Simulation summary

## Zr5Ga (P4/mmm)
r2SCAN+SOC results
conventional cell volume (6 atoms): 131.6 Å³
volume per atom: 21.93 Å³

## PbSnMgSe3 (C2)
DFT-HSE06 results
unit-cell volume (12 atoms): 310.9 Å³

## HfWSi2C4 (P3m1)
DFT-r2SCAN results
unit cell volume (Z = 1): 98.36 Å³

## Hf2TaB6 (P6/mmm)
DFT-r2SCAN results
cell volume V (9 atoms): 86.40 Å³

## Sc2CoAl4Si2 (I4/mmm)
DFT-r2SCAN results
unit cell volume (Z = 2): 295.4 Å³

## KAg2SbTe4 (I-42m)
DFT (LDA) results
unit cell volume (16 atoms): 553.6 Å³
volume per atom: 34.60 Å³

## As4O3S3 (C2)
r2SCAN+D3(BJ)-ATM results
unit cell volume: 412.8 Å³
number of atoms in the cell: 20
volume per atom: 20.64 Å³

## Ba2CuAl (Amm2)
DFT-r2SCAN results
unit-cell volume (8 atoms): 275.1 Å³